Computed values

1. MgCoIn2 [Imm2]: DFT-r2SCAN density of states at the Fermi energy 0.46 per eV per atom
2. Ba2Pd3AuIn4 [P-4m2]: DFT-r2SCAN density of states at the Fermi energy 0.53 per eV per atom
3. Ba2PdAu3Al4 [P-4m2]: DFT-r2SCAN density of states at the Fermi energy 0.55 per eV per atom
4. intermetallic Ta₃Rh₅ [Cmmm, no. 65]: DFT-r2SCAN density of states at the Fermi energy 0.68 per eV per atom
5. intermetallic FePt₁₂Al₃ [P4/mmm, no. 123]: DFT-r2SCAN density of states at the Fermi energy 0.69 per eV per atom
6. intermetallic Mg₂TaPt₉ [P4/mmm, no. 123]: DFT-r2SCAN density of states at the Fermi energy 0.73 per eV per atom
7. Rh4Ir2Pt3 [C2/m]: DFT-r2SCAN density of states at the Fermi energy 1.32 per eV per atom
8. YCu8Zn3 [P3m1]: DFT-r2SCAN density of states at the Fermi energy 0.40 per eV per atom